- Ba4BiO8Y (space group Cmmm): DFT-HSE06 cell volume V 493.1 Å³, number of formula units Z 2, volume per atom 17.61 Å³
- Al2O6PtSr (space group R-3): MACE-MPA-0 (machine-learned potential) cell volume V (hexagonal axes, Z = 3) 400.0 Å³, volume per atom 13.33 Å³